{"formula": "Cu3VSe4", "sg": "P-43m", "case": "(110) surface, ending in half a plane of Cu2Se2 over CuVSe2", "xc": "DFT-r2SCAN", "calculated surface bandgap Eg [eV]": 0.86}
{"formula": "CuLa3O2S3", "sg": "Pnma, #62", "case": "(013) surface, O termination above CuO", "xc": "DFT-r2SCAN", "calculated surface bandgap Eg [eV]": 0.97}
{"formula": "ScPS4", "sg": "P-1, #2", "case": "(011) surface, S termination above S and Sc", "xc": "r²SCAN+rVV10", "calculated surface bandgap Eg [eV]": 1.76}
{"formula": "Bi2BaS4", "sg": "Cmcm, #63", "case": "(130) surface, BaS termination above 2 S", "xc": "r²SCAN+rVV10", "calculated surface bandgap Eg [eV]": 1.17}